r2SCAN gives triclinic Ag3CuS8Si2Zn2 (P1) (-1% axial strain in the [010] direction) a cell parameter a of 6.381 angstrom, a cell length b of 6.774 angstrom, a c of 7.380 angstrom, a theoretical density of 4.324 g/cm^3, an average distance from each atom to its closest neighbor of 2.234 angstrom and a min. S–1NN distance of 2.109 angstrom.
HSE06 gives monoclinic calcium aluminum arsenide Ca3Al2As4 (C2/c) (under biaxial strain of +1.2% in the (010) plane) a cell parameter a of 13.16 angstrom, a cell length b of 10.07 angstrom, a c of 6.716 angstrom, a theoretical density of 3.537 g/cm^3, an average distance from each atom to its closest neighbor of 2.622 angstrom and a min. Ca–1NN distance of 2.914 angstrom. As measured, unstrained Ca3Al2As4 (C2/c) has a density of 3.71 g/cm³ (X-ray density, X-ray diffraction).
PBEsol gives Mo substituting for W (site 2 of 4) in W4Ni3 (P1) (1 in 16) a cell parameter a of 2.636 angstrom, a cell length b of 5.981 angstrom, a c of 6.623 angstrom, an average distance from the dopant site to its 12 nearest neighbors of 2.678 angstrom and an atomic volume change ΔΩ/Ω_0 of -0.150 %.
r2SCAN gives tetragonal titanium orthosilicate (I41/a) a cell parameter a of 4.560 angstrom, a c of 10.22 angstrom, a theoretical density of 4.372 g/cm^3 and an average distance from each atom to its closest neighbor of 1.706 angstrom.
PBEsol predicts that orthorhombic Ag3GaIn2Pd3Pt3 (Cmm2) has a cell parameter a of 4.204 angstrom, a cell length b of 12.54 angstrom, a c of 7.245 angstrom, a theoretical density of 13.28 g/cm^3 and an average distance from each atom to its closest neighbor of 2.704 angstrom.
r2SCAN predicts that tetragonal nickel aluminum germanide Ni7AlGe2 (I4/mmm) (under biaxial strain of -0.75% in the (001) plane) has a cell parameter a of 3.660 angstrom, a c of 18.23 angstrom, a theoretical density of 7.934 g/cm^3, an average distance from each atom to its closest neighbor of 2.357 angstrom, a min. Al–1NN distance of 2.479 angstrom and a maximum first-shell Al–neighbour separation r_max of 2.588 angstrom.
r2SCAN gives orthorhombic Ta-W-Mo compound Ta2W3Mo3 (Pmm2) a cell parameter a of 3.190 angstrom, a cell length b of 4.505 angstrom and a c of 9.041 angstrom.
r2SCAN predicts that an Ir-on-Pt substitution (next to 3 Pd and 9 Pt) in hexagonal Pt-Pd-Cu compound Pt6Pd2Cu (P-6m2) (x_Ir = 16.7%) has a cell parameter a of 2.720 angstrom, a c of 20.92 angstrom, an average distance from the dopant site to its 12 nearest neighbors of 2.739 angstrom and an atomic volume change ΔΩ/Ω_0 of -0.884 %.
optB88-vdW predicts that Cs2HfF6 (P-3m1) has a cell parameter a of 6.375 angstrom and a c of 4.959 angstrom. Experiment gives it a = 6.39, c = 5 Å (hexagonal, powder, X-ray diffraction card).
rVV10 gives tetragonal niobium sulfide Nb5S2 (I4/mmm) a cell parameter a of 3.349 angstrom, a c of 22.40 angstrom, a theoretical density of 6.989 g/cm^3 and an average distance from each atom to its closest neighbor of 2.656 angstrom.
r²SCAN+rVV10 predicts that trigonal Re2STe7V2 (P3m1) has a cell parameter a of 3.581 angstrom, a c of 26.80 angstrom, a theoretical density of 7.809 g/cm^3 and an average distance from each atom to its closest neighbor of 2.652 angstrom.
PBEsol gives orthorhombic manganese cobalt silicide Mn2Co3Si (Cmmm) (under biaxial strain of -3% in the (001) plane) a cell parameter a of 3.829 angstrom, a cell length b of 11.55 angstrom, a c of 5.766 angstrom, a theoretical density of 8.197 g/cm^3, an average distance from each atom to its closest neighbor of 2.371 angstrom and a min. Mn–1NN distance of 2.392 angstrom.
r2SCAN gives tetragonal Cd-La-Sc compound Cd6LaSc (P4/mmm) (under biaxial strain of -0.8% in the (001) plane) a cell parameter a of 4.983 angstrom, a c of 7.370 angstrom, a theoretical density of 7.787 g/cm^3, an average distance from each atom to its closest neighbor of 3.054 angstrom, a min. La–1NN distance of 3.196 angstrom and a maximum first-shell La–neighbour separation r_max of 3.685 angstrom.
r²SCANh predicts that monoclinic BaGa2Ge2O8 (P21/c) has a cell parameter a of 8.784 angstrom, a cell length b of 9.927 angstrom, a c of 9.354 angstrom and a unit-cell angle β of 90.34 degrees.
r2SCAN gives a Mn-on-Cu substitution in tetragonal Al2CuNiPt2Ti2 (P-4m2) (1/4 substitution) a cell parameter a of 4.299 angstrom, a c of 6.066 angstrom, an average distance from the dopant site to its 8 nearest neighbors of 2.621 angstrom and an atomic volume change ΔΩ/Ω_0 of -0.600 %.
HSE06 gives Cd2SeTe (P3m1) (+3% biaxial strain in the (11-20) plane) a cell parameter a of 4.564 angstrom, a c of 30.27 angstrom, a theoretical density of 5.406 g/cm^3, an average distance from each atom to its closest neighbor of 2.746 angstrom, a min. Se–1NN distance of 2.703 angstrom and a maximum first-shell Se–neighbour separation r_max of 2.764 angstrom.